Computed values

Q: What does r2SCAN meta-GGA give for NiPt4Ta (#65)?
A: The bandwidth of hyperbolic dispersion is 0.00 eV and the absorptive part ε2 of the interband dielectric function averaged from 800 to 2500 nm is 35.

Task: estimate the r2SCAN meta-GGA result for CuInMg3 (#12).
Answer: bandwidth of hyperbolic dispersion 0.00 eV and absorptive part ε2 of the interband dielectric function averaged from 800 to 2500 nm 39

Task: estimate the r2SCAN meta-GGA result for PScZr2 (#63).
Answer: bandwidth of hyperbolic dispersion 0.00 eV and absorptive part ε2 of the interband dielectric function averaged from 800 to 2500 nm 27